1. GeNi$_{2}$S$_{4}$ (space group Fd$\bar{3}$m): WC volume of the unit cell (Z = 8) 918.1 Å³
2. SrPb2Te3 (space group P-3m1): PBEsol volume of the unit cell (Z = 1) 207.2 Å³
3. Ba$_{2}$O$_{2}$S$_{2}$Si (space group P2$_{1}$/m): HSE06 volume of the unit cell 311.3 Å³, number of formula units Z 2, volume per atom 22.23 Å³
4. Y4Ni2ZnGa (space group R-3m): r2SCAN+rVV10 volume of the unit cell (hexagonal axes, Z = 3) 496.7 Å³
5. CsPZn (space group P$\bar{6}$m2): MACE-MPA-0+D3(BJ) (machine-learned potential) volume of the unit cell 84.67 Å³, number of formula units Z 1, volume per atom 28.22 Å³
6. Ag$_{2}$NiSi (space group P6$_{3}$/mmc): r2SCAN+rVV10 volume of the unit cell (Z = 2) 120.3 Å³
7. AlBP$_{2}$ (space group P$\bar{4}$m2): r2SCAN volume of the unit cell (Z = 1) 63.63 Å³, volume per atom 15.91 Å³
8. AgO (space group P4$_{2}$/mmc): PBEsol volume of the unit cell 57.15 Å³, number of formula units Z 2
9. Ag$_{2}$CuO$_{4}$Si (space group I$\bar{4}$): PBEsol volume of the unit cell 202.7 Å³, number of formula units Z 2
10. Cu$_{6}$InZn (space group Pmm2): r2SCAN volume of the unit cell (8 atoms) 102.9 Å³
11. AlCoV$_{2}$ (space group Immm): PET-OMat-S (machine-learned potential) volume of the unit cell 100.8 Å³, number of atoms in the cell 8, volume per atom 12.59 Å³
12. zinc-blende PbS: BLYP volume of the unit cell (8 atoms) 309.9 Å³, volume per atom 38.74 Å³
13. BiCuS$_{2}$ (space group R$\bar{3}$m): PBEsol volume of the unit cell (hexagonal axes) 320.1 Å³, number of atoms in the cell 12, volume per atom 26.67 Å³
14. cubic CdCl$_{3}$Cs: r2SCAN volume of the unit cell (5 atoms) 145.5 Å³, volume per atom 29.10 Å³
15. ordered AgIn$_{0.5}$Ga$_{0.5}$S$_{2}$ (space group I$\bar{4}$): PBE volume of the unit cell (16 atoms) 378.2 Å³, volume per atom 23.64 Å³
16. Ca$_{2}$NiSi (space group R3m): r2SCAN volume of the unit cell (hexagonal axes) 316.7 Å³, number of formula units Z 3, volume per atom 26.39 Å³